First-principles data

formula, symmetry, case, method, remark, result
GeSbTe3, P21/m, -, r²SCAN+rVV10, -, area-normalized exfoliation energy 22.5 meV/Å²; energy of exfoliation 65 meV/atom; exfoliation energy relative to a lower-energy bulk stacking 23.1 meV/Å²; Fermi-level DOS of the isolated layer 0.44 per eV per atom; monolayer work function 5.00 eV
CaY2Te3, P-3m1, -, HSE06, without LO-TO splitting, highest-frequency Γ mode without LO–TO splitting 185 cm^-1
IrRhPt10, I4/mmm, at 3 GPa, HSE06, -, D(E) averaged from about 0.4 eV below to about 0.4 eV above E_F 1.097 states/eV per atom
diopside-type CaMgGe2O6, -, -, r2SCAN, -, c_V(298 K) 0.599 J/(g K)
BaAl(BO3)F2, P-62c, -, r2SCAN, without LO-TO splitting, highest-frequency Γ mode without LO–TO splitting 1289 cm^-1
NaTbSiS4, P21/m, -, r2SCAN, 4f levels left out, energy above the ground-state hull 0.0 meV/atom; D_calc 3.55 g/cm³
BaCaMgZn, F-43m, -, r2SCAN, -, intensity reflection coefficient at 450 nm 53 %; intensity reflection coefficient at 550 nm 60 %; intensity reflection coefficient at 633 nm 59 %; intensity reflection coefficient at 650 nm 59 %
Mg30NiFeO32, P4/mmm, -, r²SCAN+U, -, bulk-to-shear modulus ratio 1.29; longitudinal sound velocity 9.53 km/s; S-wave velocity V_S 5.88 km/s; average acoustic velocity 6.49 km/s; characteristic Debye temperature Θ 918 K; theoretical minimum κ_L 2.7 W/m·K
B2ClBr5, Pm, -, rVV10, -, lowest zone-center optical phonon frequency (negative if imaginary) 32.48 cm^-1
Ta3O7F, Cmmm, -, HSE06, -, calculated E_g 3.5 eV
La2Pd3Al, P63/mmc, -, r2SCAN, -, perceptual lightness L* 81; CIE 1976 a* coordinate -1; b* (CIELAB color) 9; CIELAB chroma C* 9
Zr6CP2, C2/m, -, r2SCAN, -, average Bader charge of Zr 1.02 e; average Bader charge of C -2.20 e; average Bader charge of P -1.97 e
BaCa2Zn2Sn2, R-3m, -, r2SCAN, -, perceptual lightness L* 78; CIE 1976 a* coordinate -1; b* (CIELAB color) -4; CIELAB chroma C* 4
Li3BP2O8, P-1, at 600 K, r2SCAN, -, 50% thermal conductivity accumulation frequency at 100 nm grain size 80 cm^-1; 90% thermal conductivity accumulation frequency at 100 nm grain size 712 cm^-1
BaV3O8, P21/m, -, r²SCAN+U, without LO-TO splitting, highest-frequency Γ mode without LO–TO splitting 1014 cm^-1
V3MnRu4, R-3m, -, r2SCAN, -, largest local spin moment inside an integration sphere 3.76 μB
Ti5In4Al, P4/mmm, "(101) facet, 11.6 Å film", r²SCAN+SOC, -, calculated E_g 0.0 eV
Hf2Pt2InSb, I-42d, negative charge carriers (e⁻), HSE06 + SOC, -, thermopower S with 1e+18 carriers/cm³ at 900 K -644 μV/K; thermopower S with 1e+19 carriers/cm³ at 900 K -504 μV/K; thermopower S with 1e+20 carriers/cm³ at 900 K -308 μV/K; thermopower S with 1e+21 carriers/cm³ at 900 K -127 μV/K
Immm V3B4(001) on P6/mmm YB2(10-11), -, -, r²SCAN+rVV10, -, work of separation 3.88 J m-2; minimum interfacial distance 1.78 Å; contact potential V_c 0.542 eV
ZrCo2RuB, P4/mmm, -, r2SCAN, -, "absorption cross section per particle volume (C_abs/V) for a small sphere immersed in water, 400 to 700 nm 8.3 μm²/μm³; absorption cross section per particle volume (C_abs/V) for a small sphere immersed in water, 700 to 1350 nm 3.3 μm²/μm³"
Zn2HfO4, C2/m, +1% biaxial strain in the (010) plane, DD-RSH-CAM+SOC, -, calculated smallest direct gap 6.074 eV
La3CuSiS7, P63, negative charge carriers (e⁻), r²SCAN + SOC, -, peak τ-scaled power factor σS²/τ at 300 K 6.8 ×10¹⁰ W/(m K² s); peak τ-scaled power factor σS²/τ at 600 K 12 ×10¹⁰ W/(m K² s); peak τ-scaled power factor σS²/τ at 900 K 15 ×10¹⁰ W/(m K² s)
TiFePt6, P4/mmm, -, r2SCAN, -, plasma energy 3.08 eV; root-mean-square Fermi velocity 3.35 ×10⁵ m/s; product of resistivity and mean free path 19.5 ×10⁻¹⁶ Ω m²; minimum plasma frequency 2.94 eV; plasma frequency along the direction where it is highest 3.14 eV; resistivity–mean free path product along the best axis 18.5 ×10⁻¹⁶ Ω m²
SiSe2, Fdd2, -, HSE06+D3, -, net magnetization 0.0 μB/atom
Y3IrS2, I4/mmm, -, r2SCAN, -, total DOS at the Fermi energy calculated with SOC 0.63 per eV per atom; E_coh (SOC) 5.82 eV atom⁻¹
Ca2BiScO6, P21/c, negative charge carriers (e⁻), r²SCAN + SOC, -, thermopower S with 1e+18 carriers/cm³ at 900 K -680 μV/K; thermopower S with 1e+19 carriers/cm³ at 900 K -483 μV/K; thermopower S with 1e+20 carriers/cm³ at 900 K -294 μV/K; thermopower S with 1e+21 carriers/cm³ at 900 K -135 μV/K
PtTiO4, I41md, at 300 K, r2SCAN, -, cutoff frequency for 50% of the phonon heat transport 77 cm^-1; cutoff frequency for 90% of the phonon heat transport 181 cm^-1
CuScSb2S5, Cmc21, "Co substitutional on Sc, in the growth that favours it most", r²SCAN+rVV10 with HSE06 band edges, -, ΔH_f (E_F = E_VBM + E_g/2) 0.98 eV
Ag5Ga6O12, Pmmn, (101) facet, r2SCAN, -, work function Φ 5.8 eV
Ge (100) on Mg2NF (001), -, -, r²SCAN+rVV10, -, work of separation 1.49 J m-2; minimum interfacial distance 2.19 Å; interface dipole potential step ΔV 2.45 eV
Sc7C5, C2/m, -, r2SCAN, "metallic, and in good metals electrons carry most of the heat", bulk-to-shear modulus ratio 2.74; longitudinal sound velocity 7.26 km/s; S-wave velocity V_S 3.60 km/s; average acoustic velocity 4.04 km/s; characteristic Debye temperature Θ 496 K; theoretical minimum κ_L 1.4 W/m·K
Ba4B2ON4, Cmce, "B vacancy, in the growth that favours it most", r²SCAN with HSE06 band edges, -, ΔE_f(q = -3) with the Fermi energy at the VBM 10.39 eV